| formula | space group | method | valence spin splitting [meV] | valence spin splitting coefficient α [eV Å] | conduction spin splitting [meV] | conduction spin splitting coefficient α [eV Å] |
|---|---|---|---|---|---|---|
| PaTeClO6 | Imma, #74 | r2SCAN + spin-orbit coupling | 0.00 | 0.00 | 0.00 | 0.00 |